Q: What does r²SCAN+rVV10 give for Cd2Sn2AsP3 [C2]?
A: The phonon entropy at 50 K is 44.0 J/(mol K), the phonon entropy at 100 K is 105.6 J/(mol K), the phonon entropy at 200 K is 204.8 J/(mol K), the phonon entropy at 298 K is 275.2 J/(mol K), the phonon entropy at 600 K is 408.0 J/(mol K) and the phonon entropy at 1000 K is 508.8 J/(mol K).

Task: estimate the r²SCAN+rVV10 result for tin diselenide (SnSe2) [R-3m, No. 166].
Answer: phonon entropy at 50 K 15.9 J/(mol K), phonon entropy at 100 K 44.4 J/(mol K), phonon entropy at 200 K 87.3 J/(mol K), phonon entropy at 298 K 115.5 J/(mol K), phonon entropy at 600 K 166.5 J/(mol K) and phonon entropy at 1000 K 204.6 J/(mol K)
In experiments on SnSe2 (P-3m1), the standard entropy is 118 J/(mol K) (298 K).

Task: estimate the r²SCAN result for CsSmO2 [P63/mmc].
Answer: phonon entropy at 50 K 15.6 J/(mol K), phonon entropy at 100 K 42.8 J/(mol K), phonon entropy at 200 K 88.8 J/(mol K), phonon entropy at 298 K 122.8 J/(mol K), phonon entropy at 600 K 188.4 J/(mol K) and phonon entropy at 1000 K 238.4 J/(mol K)

Q: What does r²SCAN give for InScAg2S4 [I-4, No. 82]?
A: The phonon entropy at 50 K is 60.8 J/(mol K), the phonon entropy at 100 K is 126.4 J/(mol K), the phonon entropy at 200 K is 227.2 J/(mol K), the phonon entropy at 298 K is 297.6 J/(mol K), the phonon entropy at 600 K is 431.2 J/(mol K) and the phonon entropy at 1000 K is 532.0 J/(mol K).

Q: What does r²SCAN give for low-temperature Ru2Ge3?
A: The phonon entropy at 50 K is 10.5 J/(mol K), the phonon entropy at 100 K is 43.0 J/(mol K), the phonon entropy at 200 K is 105.0 J/(mol K), the phonon entropy at 298 K is 149.0 J/(mol K), the phonon entropy at 600 K is 232.5 J/(mol K) and the phonon entropy at 1000 K is 295.5 J/(mol K).

Task: estimate the r²SCAN result for GaScO3 [R-3, No. 148].
Answer: phonon entropy at 50 K 2.5 J/(mol K), phonon entropy at 100 K 14.5 J/(mol K), phonon entropy at 200 K 50.0 J/(mol K), phonon entropy at 298 K 83.5 J/(mol K), phonon entropy at 600 K 158.5 J/(mol K) and phonon entropy at 1000 K 219.0 J/(mol K)

Task: estimate the r²SCAN result for La2NTeF [I-4m2, No. 119].
Answer: phonon entropy at 50 K 23.0 J/(mol K), phonon entropy at 100 K 61.5 J/(mol K), phonon entropy at 200 K 121.5 J/(mol K), phonon entropy at 298 K 164.0 J/(mol K), phonon entropy at 600 K 246.0 J/(mol K) and phonon entropy at 1000 K 308.5 J/(mol K)

Task: estimate the r²SCAN+rVV10 result for Sr5CaSe6 [C2/m].
Answer: phonon entropy at 50 K 55 J/(mol K), phonon entropy at 100 K 179 J/(mol K), phonon entropy at 200 K 358 J/(mol K), phonon entropy at 298 K 472 J/(mol K), phonon entropy at 600 K 677 J/(mol K) and phonon entropy at 1000 K 829 J/(mol K)

Task: estimate the r²SCAN+rVV10 result for MgCa4Te5 [R-3m, No. 166].
Answer: phonon entropy at 50 K 56 J/(mol K), phonon entropy at 100 K 158 J/(mol K), phonon entropy at 200 K 305 J/(mol K), phonon entropy at 298 K 399 J/(mol K), phonon entropy at 600 K 570 J/(mol K) and phonon entropy at 1000 K 697 J/(mol K)

Q: What does r²SCAN give for Ga5Co4Mn [P4/mmm, No. 123]?
A: The phonon entropy at 50 K is 16 J/(mol K), the phonon entropy at 100 K is 80 J/(mol K), the phonon entropy at 200 K is 206 J/(mol K), the phonon entropy at 298 K is 295 J/(mol K), the phonon entropy at 600 K is 463 J/(mol K) and the phonon entropy at 1000 K is 589 J/(mol K).

Q: What does r²SCAN give for Rb2PtH4 [P42/mnm]?
A: The phonon entropy at 50 K is 42.7 J/(mol K), the phonon entropy at 100 K is 86.8 J/(mol K), the phonon entropy at 200 K is 142.1 J/(mol K), the phonon entropy at 298 K is 180.6 J/(mol K), the phonon entropy at 600 K is 263.9 J/(mol K) and the phonon entropy at 1000 K is 338.1 J/(mol K).

Q: What does r²SCAN give for ZnTi2O10P2 [Fdd2, No. 43]?
A: The phonon entropy at 50 K is 20 J/(mol K), the phonon entropy at 100 K is 68 J/(mol K), the phonon entropy at 200 K is 170 J/(mol K), the phonon entropy at 298 K is 258 J/(mol K), the phonon entropy at 600 K is 464 J/(mol K) and the phonon entropy at 1000 K is 638 J/(mol K).

Q: What does r²SCAN give for inverse perovskite InTi3C?
A: The phonon entropy at 50 K is 7.0 J/(mol K), the phonon entropy at 100 K is 32.0 J/(mol K), the phonon entropy at 200 K is 82.5 J/(mol K), the phonon entropy at 298 K is 121.5 J/(mol K), the phonon entropy at 600 K is 200.5 J/(mol K) and the phonon entropy at 1000 K is 262.0 J/(mol K).

Task: estimate the r²SCAN result for Li3SbS3 [Pna21].
Answer: phonon entropy at 50 K 19.6 J/(mol K), phonon entropy at 100 K 59.5 J/(mol K), phonon entropy at 200 K 136.5 J/(mol K), phonon entropy at 298 K 194.6 J/(mol K), phonon entropy at 600 K 309.4 J/(mol K) and phonon entropy at 1000 K 396.9 J/(mol K)

Task: estimate the r²SCAN+rVV10 result for InBiTe2 [R3m, No. 160].
Answer: phonon entropy at 50 K 51.6 J/(mol K), phonon entropy at 100 K 108.4 J/(mol K), phonon entropy at 200 K 174.0 J/(mol K), phonon entropy at 298 K 213.2 J/(mol K), phonon entropy at 600 K 282.8 J/(mol K) and phonon entropy at 1000 K 333.6 J/(mol K)

Q: What does r²SCAN+rVV10 give for Mg2TeSe [P3m1, No. 156]?
A: The phonon entropy at 50 K is 22.0 J/(mol K), the phonon entropy at 100 K is 53.6 J/(mol K), the phonon entropy at 200 K is 105.2 J/(mol K), the phonon entropy at 298 K is 140.8 J/(mol K), the phonon entropy at 600 K is 208.0 J/(mol K) and the phonon entropy at 1000 K is 258.4 J/(mol K).

Task: estimate the r²SCAN+U result for Ba2YWO6 [C2/m].
Answer: phonon entropy at 50 K 26 J/(mol K), phonon entropy at 100 K 83 J/(mol K), phonon entropy at 200 K 186 J/(mol K), phonon entropy at 298 K 263 J/(mol K), phonon entropy at 600 K 420 J/(mol K) and phonon entropy at 1000 K 544 J/(mol K)

Q: What does r²SCAN give for CrBeEr3S7 [P63, No. 173]?
A: The phonon entropy at 50 K is 34 J/(mol K), the phonon entropy at 100 K is 104 J/(mol K), the phonon entropy at 200 K is 238 J/(mol K), the phonon entropy at 298 K is 337 J/(mol K), the phonon entropy at 600 K is 533 J/(mol K) and the phonon entropy at 1000 K is 683 J/(mol K).

Task: estimate the r²SCAN result for CsZnBP2O8 [P-1].
Answer: phonon entropy at 50 K 34 J/(mol K), phonon entropy at 100 K 83 J/(mol K), phonon entropy at 200 K 168 J/(mol K), phonon entropy at 298 K 239 J/(mol K), phonon entropy at 600 K 407 J/(mol K) and phonon entropy at 1000 K 556 J/(mol K)

Task: estimate the r²SCAN result for scandium selenite (Sc2(SeO3)3) [P63/m, No. 176].
Answer: phonon entropy at 50 K 32 J/(mol K), phonon entropy at 100 K 92 J/(mol K), phonon entropy at 200 K 209 J/(mol K), phonon entropy at 298 K 304 J/(mol K), phonon entropy at 600 K 510 J/(mol K) and phonon entropy at 1000 K 679 J/(mol K)

Task: estimate the r²SCAN+rVV10 result for Mn3K2Te4 [Ibam, No. 72].
Answer: phonon entropy at 50 K 75.6 J/(mol K), phonon entropy at 100 K 176.4 J/(mol K), phonon entropy at 200 K 311.4 J/(mol K), phonon entropy at 298 K 396.9 J/(mol K), phonon entropy at 600 K 551.7 J/(mol K) and phonon entropy at 1000 K 666.0 J/(mol K)

Task: estimate the r²SCAN result for PbLi10Si2O10 [C2/m, No. 12].
Answer: phonon entropy at 50 K 21 J/(mol K), phonon entropy at 100 K 76 J/(mol K), phonon entropy at 200 K 218 J/(mol K), phonon entropy at 298 K 359 J/(mol K), phonon entropy at 600 K 683 J/(mol K) and phonon entropy at 1000 K 957 J/(mol K)

Task: estimate the r²SCAN+U result for NbFeF6 [P-1, No. 2].
Answer: phonon entropy at 50 K 20.8 J/(mol K), phonon entropy at 100 K 66.4 J/(mol K), phonon entropy at 200 K 150.4 J/(mol K), phonon entropy at 298 K 214.4 J/(mol K), phonon entropy at 600 K 341.6 J/(mol K) and phonon entropy at 1000 K 440.8 J/(mol K)

Task: estimate the r²SCAN+U result for ZnMn2O6 [P-31m].
Answer: phonon entropy at 50 K 8.1 J/(mol K), phonon entropy at 100 K 35.1 J/(mol K), phonon entropy at 200 K 100.8 J/(mol K), phonon entropy at 298 K 161.1 J/(mol K), phonon entropy at 600 K 296.1 J/(mol K) and phonon entropy at 1000 K 405.0 J/(mol K)

Q: What does r²SCAN+rVV10 give for InSiSe3 [P-31m, No. 162]?
A: The phonon entropy at 50 K is 23.5 J/(mol K), the phonon entropy at 100 K is 66.0 J/(mol K), the phonon entropy at 200 K is 130.5 J/(mol K), the phonon entropy at 298 K is 174.5 J/(mol K), the phonon entropy at 600 K is 257.5 J/(mol K) and the phonon entropy at 1000 K is 320.5 J/(mol K).

Task: estimate the r²SCAN+U result for Mn3Sr2O8 [C2/m, No. 12].
Answer: phonon entropy at 50 K 12 J/(mol K), phonon entropy at 100 K 48 J/(mol K), phonon entropy at 200 K 139 J/(mol K), phonon entropy at 298 K 225 J/(mol K), phonon entropy at 600 K 417 J/(mol K) and phonon entropy at 1000 K 575 J/(mol K)

Q: What does r²SCAN+U give for Cs2KCrF6 [Fm-3m]?
A: The phonon entropy at 50 K is 46 J/(mol K), the phonon entropy at 100 K is 120 J/(mol K), the phonon entropy at 200 K is 237 J/(mol K), the phonon entropy at 298 K is 321 J/(mol K), the phonon entropy at 600 K is 483 J/(mol K) and the phonon entropy at 1000 K is 608 J/(mol K).

Q: What does r²SCAN give for gadolinium oxyorthosilicate (Gd2SiO5) [P21/c, No. 14]?
A: The phonon entropy at 50 K is 12.8 J/(mol K), the phonon entropy at 100 K is 44.0 J/(mol K), the phonon entropy at 200 K is 108.0 J/(mol K), the phonon entropy at 298 K is 160.8 J/(mol K), the phonon entropy at 600 K is 276.8 J/(mol K) and the phonon entropy at 1000 K is 372.0 J/(mol K).

Task: estimate the r²SCAN result for CrAgBaSe3 [P21/m, No. 11].
Answer: phonon entropy at 50 K 37.2 J/(mol K), phonon entropy at 100 K 98.4 J/(mol K), phonon entropy at 200 K 186.6 J/(mol K), phonon entropy at 298 K 243.0 J/(mol K), phonon entropy at 600 K 345.6 J/(mol K) and phonon entropy at 1000 K 421.2 J/(mol K)

Task: estimate the r²SCAN result for skutterudite Ir2Sn3Se3 [R-3, No. 148].
Answer: phonon entropy at 50 K 28.0 J/(mol K), phonon entropy at 100 K 94.4 J/(mol K), phonon entropy at 200 K 204.8 J/(mol K), phonon entropy at 298 K 278.4 J/(mol K), phonon entropy at 600 K 413.6 J/(mol K) and phonon entropy at 1000 K 515.2 J/(mol K)

Q: What does r²SCAN give for Zn5Se4S [P3m1, No. 156]?
A: The phonon entropy at 50 K is 45 J/(mol K), the phonon entropy at 100 K is 126 J/(mol K), the phonon entropy at 200 K is 259 J/(mol K), the phonon entropy at 298 K is 350 J/(mol K), the phonon entropy at 600 K is 518 J/(mol K) and the phonon entropy at 1000 K is 645 J/(mol K).

Q: What does r²SCAN give for CoRb3O2 [Pnma, No. 62]?
A: The phonon entropy at 50 K is 45.6 J/(mol K), the phonon entropy at 100 K is 105.0 J/(mol K), the phonon entropy at 200 K is 186.0 J/(mol K), the phonon entropy at 298 K is 238.8 J/(mol K), the phonon entropy at 600 K is 337.8 J/(mol K) and the phonon entropy at 1000 K is 412.8 J/(mol K).